crystal, symmetry, system, functional, computed Eg^dir [eV]
Cs1 Mg2 P3 Zn2, No. 115, -, HSE06, 2.03
Cl2 N1 Re1, No. 44, -, HSE06, 2.25
Ca1 F6 Mg2, No. 162, -, HSE06, 9.64
Al1 Li2 O4 Rh1, No. 8, NM calculation, r2SCAN+U, 2.28